DFT results

With r2SCAN+U+rVV10, we obtain for Ca2CrSbO6 [P21/c, #14] a ρ of 5.11 g/cm^3. Calculations on RbK2Te3 [Cmcm, #63] with r2SCAN+rVV10 yield a ρ of 3.58 g/cm^3, a formation energy with respect to competing phases of 53 meV atom⁻¹, a cohesive energy of the solid of 2.66 eV atom⁻¹ and a Fermi-level density of states of 0.56 per eV per atom. Calculations on LuScCo2Ni2 [Imm2, #44] with r2SCAN yield a ρ of 9.00 g/cm^3, a formation energy with respect to competing phases of 44 meV atom⁻¹, a cohesive energy of the solid of 4.85 eV atom⁻¹ and a Fermi-level density of states of 0.73 per eV per atom. With r2SCAN+rVV10, we obtain for NaInTe2 [I4/mcm, #140] a ρ of 5.28 g/cm^3, a formation energy with respect to competing phases of -18 meV atom⁻¹ and a cohesive energy of the solid of 2.91 eV atom⁻¹. Calculations on YbWO4 [I41/amd, #141] with PBE yield a ρ of 7.63 g/cm^3, a formation energy with respect to competing phases of 24 meV atom⁻¹ and a cohesive energy of the solid of 6.36 eV atom⁻¹. With PBE, we obtain for CaErNi4 [F-43m] a ρ of 8.02 g/cm^3 and a Fermi-level density of states of 1.10 per eV per atom. Calculations on CsCaScTe3 [Cmcm, #63] with PBE yield a ρ of 3.95 g/cm^3, a formation energy with respect to competing phases of 25 meV atom⁻¹ and a cohesive energy of the solid of 3.66 eV atom⁻¹. Calculations on NaAlSnS4 [I-4, #82] with LDA yield a ρ of 2.97 g/cm^3. Calculations on dizinc pyrophosphate (Zn2P2O7) [C2/c, #15] with r2SCAN yield a ρ of 4.15 g/cm^3, a formation energy with respect to competing phases of 6 meV atom⁻¹ and a cohesive energy of the solid of 4.87 eV atom⁻¹. Experimentally, it has a density of 4.13 g/cm³ (α, single crystal, X-ray density, X-ray diffraction). Calculations on Rb2ZrBr6 [Fm-3m, #225] with r2SCAN+rVV10 yield a ρ of 4.14 g/cm^3, a formation energy with respect to competing phases of -78 meV atom⁻¹ and a cohesive energy of the solid of 3.70 eV atom⁻¹. Calculations on Mg2Ni3Al [R-3m, #166] with r2SCAN yield a ρ of 5.14 g/cm^3, a cohesive energy of the solid of 3.83 eV atom⁻¹ and a Fermi-level density of states of 0.35 per eV per atom. With r2SCAN, we obtain for lutetium oxide bromide (LuOBr) [R-3m, #166] a ρ of 7.29 g/cm^3, a formation energy with respect to competing phases of -74 meV atom⁻¹ and a cohesive energy of the solid of 5.96 eV atom⁻¹. Calculations on AgAu2Zn [Fm-3m, #225] with r2SCAN yield a ρ of 14.16 g/cm^3, a formation energy with respect to competing phases of 53 meV atom⁻¹, a cohesive energy of the solid of 2.88 eV atom⁻¹ and a Fermi-level density of states of 0.27 per eV per atom. Calculations on BaPd5P3 [Cmcm, #63] with r2SCAN yield a ρ of 8.04 g/cm^3, a formation energy with respect to competing phases of 3 meV atom⁻¹, a cohesive energy of the solid of 4.37 eV atom⁻¹ and a Fermi-level density of states of 0.40 per eV per atom. With r2SCAN, we obtain for CsCl-type ScCo a ρ of 5.58 g/cm^3, a formation energy with respect to competing phases of -78 meV atom⁻¹, a cohesive energy of the solid of 4.67 eV atom⁻¹ and a Fermi-level density of states of 0.28 per eV per atom. With r2SCAN+rVV10, we obtain for SiTe [Cmc21] a ρ of 4.51 g/cm^3 and a cohesive energy of the solid of 3.68 eV atom⁻¹. Calculations on Cr3F7 [P-1, #2] with r2SCAN+U yield a ρ of 3.06 g/cm^3 and a formation energy with respect to competing phases of 59 meV atom⁻¹. Calculations on Cs3AgFeO4 [C2/c, #15] with r2SCAN yield a ρ of 5.29 g/cm^3 and a cohesive energy of the solid of 3.63 eV atom⁻¹. With r2SCAN, we obtain for Li2Zr(CN2)3 [R-3c, #167] a ρ of 2.70 g/cm^3 and a cohesive energy of the solid of 5.73 eV atom⁻¹. Calculations on AcRuSi [P4/nmm, #129] with r2SCAN yield a ρ of 8.16 g/cm^3, a cohesive energy of the solid of 5.60 eV atom⁻¹ and a Fermi-level density of states of 0.635 per eV per atom. Calculations on Y4Rh7Ge6 [Im-3m] with r2SCAN yield a ρ of 8.60 g/cm^3, a formation energy with respect to competing phases of -37 meV atom⁻¹, a cohesive energy of the solid of 5.58 eV atom⁻¹ and a Fermi-level density of states of 0.51 per eV per atom. Calculations on LiInSi2O6 pyroxene with r2SCAN yield a ρ of 4.03 g/cm^3, a formation energy with respect to competing phases of 0 meV atom⁻¹ and a cohesive energy of the solid of 5.69 eV atom⁻¹. With r2SCAN+U, we obtain for LiFeCrVO7 [P1, #1] a ρ of 3.56 g/cm^3. Calculations on L12 LiAu3 with r2SCAN yield a ρ of 15.15 g/cm^3, a formation energy with respect to competing phases of -29 meV atom⁻¹ and a Fermi-level density of states of 0.28 per eV per atom.